According to DFT (r2SCAN), calcium digermanide (CaGe2) (P63mc) has a ρλ along the worst axis of 140 ×10⁻¹⁶ Ω m².
According to DFT (r2SCAN), ZnMg2SrSi (I4mm) has a ρλ along the worst axis of 24.5 ×10⁻¹⁶ Ω m².
At the DFT (r2SCAN) level, La2B3C2 (Cmmm) shows a ρλ along the worst axis of 20.5 ×10⁻¹⁶ Ω m².
According to DFT (r2SCAN), Rh3W (P63/mmc) has a ρλ along the worst axis of 11.6 ×10⁻¹⁶ Ω m².
According to r2SCAN+rVV10, Bi2RhBa (Cmcm) has a ρλ along the worst axis of 49.5 ×10⁻¹⁶ Ω m².
According to DFT (r2SCAN), ZnCuPd (P21/m) has a ρλ along the worst axis of 8.75 ×10⁻¹⁶ Ω m².
At the DFT (r2SCAN) level, AlCu2Zr2 (Cmmm) shows a ρλ along the worst axis of 16.1 ×10⁻¹⁶ Ω m².
According to DFT (r2SCAN), PtPd9Sc2 (P4/mmm) has a ρλ along the worst axis of 27.4 ×10⁻¹⁶ Ω m².
According to DFT (r2SCAN), BiZn2Au2 (I4/mmm) has a ρλ along the worst axis of 15.6 ×10⁻¹⁶ Ω m².
According to DFT (r2SCAN), In6HfY (P4/mmm) has a ρλ along the worst axis of 17.6 ×10⁻¹⁶ Ω m².
According to DFT (r2SCAN), ordered Hf0.75Ti0.25Sb0.5As0.5 (P3m1) has a ρλ along the worst axis of 57.7 ×10⁻¹⁶ Ω m².
At the DFT (r2SCAN) level, SnAl3Sr4 (Pmm2) shows a ρλ along the worst axis of 90.3 ×10⁻¹⁶ Ω m² and a transport spin polarisation of -17 %.
At the DFT (r2SCAN) level, Sc5CP2 (Pbam) shows a ρλ along the worst axis of 48.7 ×10⁻¹⁶ Ω m².
At the DFT (r2SCAN) level, Al4CuIrCa2 (Amm2) shows a ρλ along the worst axis of 22.0 ×10⁻¹⁶ Ω m².
At the DFT (r2SCAN) level, Ni4HoB (P6/mmm) shows a ρλ along the worst axis of 25.4 ×10⁻¹⁶ Ω m².
According to DFT (r2SCAN), La2InSi2 (P4/mbm) has a ρλ along the worst axis of 28.5 ×10⁻¹⁶ Ω m².
According to DFT (r2SCAN), LaCoRuGa2 (I-4m2) has a ρλ along the worst axis of 44.5 ×10⁻¹⁶ Ω m² and a transport spin polarisation of 19 %.
At the DFT (r2SCAN) level, AuCuO2 (C2/m) shows a ρλ along the worst axis of 89.8 ×10⁻¹⁶ Ω m² and a transport spin polarisation of -9 %.
According to DFT (r2SCAN), RhRuCaSi2 (I-4m2) has a ρλ along the worst axis of 18.2 ×10⁻¹⁶ Ω m².
According to DFT (r2SCAN), Pt3Mg3Sc (Cmmm) has a ρλ along the worst axis of 27.2 ×10⁻¹⁶ Ω m².
At the DFT (r2SCAN) level, Fe5WV4 (P4/mmm) shows a ρλ along the worst axis of 16.9 ×10⁻¹⁶ Ω m² and a transport spin polarisation of 22 %.
According to r2SCAN+rVV10, Bi3Sn2Ba3 (C2/m) has a ρλ along the worst axis of 62.2 ×10⁻¹⁶ Ω m².
According to DFT (r2SCAN), GaAu2Cu8 (P-1) has a ρλ along the worst axis of 9.98 ×10⁻¹⁶ Ω m².
At the DFT (r2SCAN) level, Ca2MgPd2 (C2/c) shows a ρλ along the worst axis of 22.1 ×10⁻¹⁶ Ω m².